Simulation summary

- LuTh2H6 (I4/mmm), spin-orbit: if heavy: Ziman's formula (on r2SCAN's electron-phonon coupling, with PBEsol's spin-orbit correction) temperature coefficient of the phonon-limited resistivity at 300 K (r2SCAN, with any spin-orbit correction) 0.416 % per K
- trigonal hafnium tantalum nitride HfTaN (#156), spin-orbit: if heavy: Ziman's formula (on r2SCAN's electron-phonon coupling, with PBEsol's spin-orbit correction) temperature coefficient of the phonon-limited resistivity at 300 K (r2SCAN, with any spin-orbit correction) 0.416 % per K
- orthorhombic sodium tin telluride NaSn4Te5 (#71): Ziman's formula (on r2SCAN's electron-phonon coupling, with PBEsol's spin-orbit correction) temperature coefficient of the phonon-limited resistivity at 300 K (r2SCAN, with any spin-orbit correction) 0.339 % per K